Within GGA-PBEsol, Ta$_4$Hf$_5$ (P-3m1) is found to have a calculated density of 15.16 g cm⁻³, an average nearest-neighbor distance ⟨d$_{NN}$⟩ of 2.797 Å, a lattice constant a of 4.797 Å, a unit-cell edge length c of 8.883 Å and a mean distance d$_{avg}$ of the 8 nearest atoms from the Hf site of 2.970 Å.